Simulation summary

CeRu2Si2 (I4/mmm) by r2SCAN -> shear modulus 84.9 GPa, Young's modulus 211 GPa
Ti6InPb (Fm-3m) by r2SCAN -> shear modulus 55 GPa, Young's modulus 141 GPa
NaLaZn2Sn2 (P63/mmc) by r2SCAN -> shear modulus 34 GPa, Young's modulus 80 GPa
Ti3Ni7Al5 (R3m) by PBE -> shear modulus 53.9 GPa, Young's modulus 144 GPa
ScHfSi2 (Amm2) by r2SCAN -> shear modulus 86.5 GPa, Young's modulus 213 GPa
LiGd2Al (Fm-3m) by r2SCAN -> shear modulus 28.2 GPa, Young's modulus 70 GPa
TaO(AsO4) (Pnma) by r2SCAN -> shear modulus 44 GPa, Young's modulus 119 GPa
ScOsBe2B2 (Cmmm), non-spin-polarized by r2SCAN -> shear modulus 90 GPa, Young's modulus 231 GPa
Cs2Hg2ZnPo4 (C222) by r2SCAN+rVV10 -> shear modulus 8 GPa, Young's modulus 21 GPa
HfFe4P12 (Im-3) by r2SCAN -> shear modulus 134 GPa, Young's modulus 319 GPa
BaNd2CuO5 (P4/mbm) by r2SCAN -> shear modulus 66 GPa, Young's modulus 170 GPa
EuBe2Ge2 (P4/nmm) by r2SCAN -> shear modulus 59.2 GPa, Young's modulus 143 GPa
CsTaO3 (C2/m) by r2SCAN -> shear modulus 27 GPa, Young's modulus 71 GPa
GdIr3Si2 (P6/mmm) by r2SCAN -> shear modulus 126 GPa, Young's modulus 319 GPa
Li2NiHfO4 (I-4m2) by r2SCAN -> shear modulus 102 GPa, Young's modulus 248 GPa
HfFeCo (Imma) by r2SCAN -> shear modulus 79 GPa, Young's modulus 204 GPa